Simulation summary

According to r²SCAN, La2Pd2Si (space group Immm, No. 71) (remark: doubtful: the average over energy may be far from the value at the Fermi level itself, and can even change the other way) has a mean density of states in a window of roughly ±0.2 eV centred on EF of 0.373 states/eV per atom.
At the r2SCAN+rVV10 level, Cmcm Hf3AlN(001) on R-3m CuAlO2(11-20) shows a shortest distance across the interface of 2.13 angstrom and an interface dipole Δ of 1.20 eV.
According to r²SCAN, the (10-10) facet of YScZn2Sn2 (space group P6_3/mmc, No. 194) (outermost layer 0.5 Sc (out of YSc), subsurface Zn (out of ZnSn), Sn (out of ZnSn), YSc0.5 (out of YSc) and ZnSn) has a γ_surf of 1.3 J/m2.
At the r²SCAN level, ordered LaIn0.75Ga0.25 (space group P4/mmm, No. 123) shows an average volume of lanthanum atoms by Bader partitioning of 26.0 Å^3, an average volume of indium atoms by Bader partitioning of 35.0 Å^3 and an average volume of gallium atoms by Bader partitioning of 30.3 Å^3.
At the r²SCAN level, ordered Rb0.5Na0.5Tl2 (space group P6/mmm, No. 191) shows an electric field gradient (EFG) Vzz at rubidium nuclei of -0.95 ×10²¹ V/m², a ηQ(Rb) of 0.00, a Rb quadrupolar coupling constant CQ (absolute value) of 3.07 MHz, a position of the highest-frequency peak in the rubidium NQR spectrum of 1.53 MHz, an electric field gradient (EFG) Vzz at sodium nuclei of 0.22 ×10²¹ V/m² and a ηQ(Na) of 0.00.
According to r2SCAN+U+rVV10, NH4CuPO4·H2O (space group Pmn2_1, No. 31) has a mean Bader effective charge QB of N of -1.22 e, a mean Bader effective charge QB of H of 0.55 e, a mean Bader effective charge QB of Cu of 1.34 e, a mean Bader effective charge QB of P of 3.86 e and a mean Bader effective charge QB of O of -1.46 e.
At the r²SCAN level, LiSrAs (space group Pnma) shows a K/G of 1.43, a longitudinal elastic wave velocity (vl) of 4.47 km/s, a sound velocity vT (shear mode) of 2.69 km/s, a Debye velocity of 2.97 km/s, a Debye characteristic temperature of 310 K and a minimum lattice thermal conductivity κ_min of 0.67 W/m·K.
According to HSE06, Li3PS3O (space group Cm, No. 8) has an average electron effective mass of 0.71 m_0.